DFT results

| compound | space group | theory | result |
|---|---|---|---|
| TiNbSi₂As₂ | P4mm, No. 99 | GGA-PBEsol | volume of the unit cell (Z = 1) 93.44 Å³ |
| SrMgAu₂Sn₂ | P-3m1, No. 164 | SevenNet-0 (machine-learned potential) | unit cell volume 148.8 Å³; number of formula units Z 1 |
| Hf₂RuPdP₂ | I-42d, No. 122 | PET-MAD-S 1.6 (machine-learned potential) | unit-cell volume 427.5 Å³; number of formula units Z 4 |
| Mg₄Pd₅Sn₄ | P-43m, No. 215 | GGA-PBEsol | cell volume V 250.9 Å³; number of atoms in the cell 13 |
| ReO3-type MoO₃ | Pm-3m, No. 221 | GGA-PBE | cell volume (Z = 1) 55.61 Å³ |
| Rb₂MgHgF₆ | Fm-3m, No. 225 | vdW-DF-cx | cell volume 645.9 Å³; number of atoms in the cell 40; volume per atom 16.15 Å³ |
| In6GaSb7 | R3 | vdW-DF3-opt1 | cell volume V (hexagonal axes, Z = 3) 1426 Å³; volume per atom 33.96 Å³ |
| Al₂AsSb | R3m, No. 160 | PET-OMAD-S (machine-learned potential) | unit cell volume (hexagonal axes) 311.2 Å³; number of formula units Z 3 |
| Hg₃HfTi₂N₆ | C2/m, No. 12 | r²SCAN | unit-cell volume 328.5 Å³; number of formula units Z 2 |
| IrCoNi₂Al₄ | I4mm, No. 107 | DFT-LDA | cell volume 189.9 Å³; number of formula units Z 2 |
| W₅Al₂C₃ | R-3m, No. 166 | r²SCAN | cell volume (hexagonal axes) 383.3 Å³; number of formula units Z 3 |
| Zn₆S₅Se | P31m, No. 157 | PET-OMAD-S (machine-learned potential) | volume of the unit cell (Z = 1) 236.7 Å³; volume per atom 19.72 Å³ |